HSE06 predicts that HPbSeCl (space group C2/m) (-1.5% biaxial strain in the (001) plane) has a calculated energy gap of 2.43 eV. PBEsol gives TaMo$_4$ (space group P$\bar{1}$) a V/N of 15.7 Å^3/atom. r2SCAN gives CrNi2Ir (space group P4/mmm) a shear elastic modulus of 126 GPa, a Young's modulus of elasticity of 318 GPa, a transverse contraction ratio of 0.26, a calculated density of 12.5 g/cm3, a modulus of hydrostatic compression of 224 GPa and a universal elastic anisotropy index of 0.57. r2SCAN predicts that Zr$_2$Ni$_6$Ge (space group P$\bar{3}$m1) has a V$_{zz}$ at the Zr nucleus of -0.46 ×10²¹ V/m², an EFG asymmetry (Zr) of 0.00, a Zr NQCC (absolute value) of 1.95 MHz, a highest-frequency Zr NQR line of 0.585 MHz, a V$_{zz}$ at the Ni nucleus of -2.52 ×10²¹ V/m² and an EFG asymmetry (Ni) of 0.75.